Task: estimate the r2SCAN+rVV10 result for Ba4AsTe2Br (Cmmm).
Answer: total spin moment per formula unit 0.00 μB

Task: estimate the r2SCAN result for Ni2TaSi (Pnma).
Answer: total spin moment per formula unit 0.00 μB

Task: estimate the r2SCAN result for Mn5Fe5Ga2 (C2/m).
Answer: total spin moment per formula unit 22.35 μB

Q: What does r2SCAN+rVV10 give for AgGaAl2Sb2Te2 (P-4m2)?
A: The total spin moment per formula unit is 0.00 μB.

Q: What does r2SCAN give for MgZn3Te4 (P-43m)?
A: The total spin moment per formula unit is 0.00 μB.

Task: estimate the r2SCAN result for PrGaAl (P-6m2) (remark: 4f moments left out).
Answer: total spin moment per formula unit 0.00 μB

Q: What does rev-vdW-DF2 give for Pt5Ni3 (I-4m2) (remark: another spin order may be lower)?
A: The total spin moment per formula unit is 2.60 μB.

Q: What does r2SCAN give for Zn2Be3Te5 (P21)?
A: The total spin moment per formula unit is 0.00 μB.

Q: What does r2SCAN give for RbAl2TaO6 (R-3)?
A: The total spin moment per formula unit is 0.00 μB.

Task: estimate the N12 result for MnRu2Sn (R-3m).
Answer: total spin moment per formula unit 0.00 μB

Q: What does r2SCAN give for LaMg34B70 (P6/m)?
A: The total spin moment per formula unit is 0.00 μB.

Q: What does PBEsol give for PdInGa (F-43m)?
A: The total spin moment per formula unit is 0.00 μB.

Q: What does r2SCAN give for CaScTl (P63/mmc)?
A: The total spin moment per formula unit is 0.00 μB.

Q: What does revPBE+D3 give for V5Ge3 (I4/mcm)?
A: The total spin moment per formula unit is 0.00 μB.

Q: What does r2SCAN+U give for CaLaCoNbO6 (Pc)?
A: The total spin moment per formula unit is 0.00 μB.

Q: What does PBEsol give for Nd2Ni2Ga (Immm) (remark: other calculations of this phase find no net moment)?
A: The total spin moment per formula unit is 6.86 μB.

Task: estimate the HSE12s result for Mg5MnS6 (C2/m) (remark: other calculations of this phase find no net moment).
Answer: total spin moment per formula unit 5.00 μB

Task: estimate the r2SCAN+U result for NiTcO3 (R-3).
Answer: total spin moment per formula unit 2.0 μB

Task: estimate the r2SCANh result for Lu2CdSnO6 (R3).
Answer: total spin moment per formula unit 0.00 μB

Task: estimate the r2SCAN+rVV10 result for Al2TeS2 (I41md).
Answer: total spin moment per formula unit 0.00 μB

Task: estimate the PBE result for Sr2GaPb (Amm2).
Answer: total spin moment per formula unit 0.00 μB

Q: What does HSE06+D3 give for chalcopyrite CdSnSb2?
A: The total spin moment per formula unit is 0.00 μB.

Q: What does r2SCAN give for TaCo4Ga3 (I4/mmm)?
A: The total spin moment per formula unit is 2.68 μB.

Q: What does r2SCAN give for La5CuPb3 (P63/mcm)?
A: The total spin moment per formula unit is 1.87 μB.